Calculated properties

ZrNbMoRu (space group F-43m); HSE06; cell volume (Z = 4): 266.5 Å³; volume per atom: 16.65 Å³
NiAgAl5 (space group R3m); PET-OMat-S (machine-learned potential); unit cell volume (hexagonal axes, 21 atoms): 327.1 Å³
TmAu2 (space group I4/mmm); MS2; cell volume: 116.6 Å³; number of formula units Z: 2
TiV2Mn2Co (space group P-3m1); r2SCAN; unit cell volume: 73.32 Å³; number of formula units Z: 1
Y2PbTe4 (space group C2/m); MACE-MPA-0 (machine-learned potential); volume of the unit cell: 519.7 Å³; number of formula units Z: 2; volume per atom: 37.12 Å³
CsInMo2O8 (space group P-3m1); PET-MAD-S 1.6 (machine-learned potential); cell volume: 241.6 Å³; number of formula units Z: 1; volume per atom: 20.14 Å³
Nb3Ge2Sn (space group P3m1); LDA; cell volume V: 251.2 Å³; number of formula units Z: 2
WTeSe (space group P31c); rev-vdW-DF2; unit cell volume: 1870 Å³; number of atoms in the cell: 78; volume per atom: 23.97 Å³
Ag2ZnPbTe4 (space group I-42m); r2SCAN+SOC; unit-cell volume (Z = 2): 528.4 Å³
Na2Ba6BiSbO12 (space group R-3); PBE; unit cell volume (hexagonal axes, 66 atoms): 1158 Å³
NaBaCdSb (space group P4/nmm); r2SCAN; unit cell volume (8 atoms): 266.2 Å³
LiCu3Ti2O6 (space group C2/m); r2SCAN; volume of the conventional unit cell: 265.0 Å³; number of atoms in the cell: 24
InZnBi (space group Cm); HSE06; unit cell volume (Z = 4): 310.9 Å³
DyAg5Al7 (space group Imm2); r2SCAN; unit cell volume (26 atoms): 452.7 Å³; volume per atom: 17.41 Å³
CuAl3As2Te2 (space group P-4m2); MACE-MPA-0 (machine-learned potential); cell volume V: 205.2 Å³; number of formula units Z: 1; volume per atom: 25.65 Å³
V2Pt3S4Se6 (space group P3m1); rev-vdW-DF2; volume of the conventional unit cell: 297.6 Å³; number of atoms in the cell: 15